Computed values

formula, functional, result
P-62m TaN(11-20) on Fm-3m TiN(100), r2SCAN+rVV10, shortest distance across the interface 2.04 Å
Au(111) [Fm-3m] deposited on K3Bi(0001) [P6_3/mmc], r2SCAN+rVV10, shortest distance across the interface 2.83 Å; interfacial dipole 3.57 eV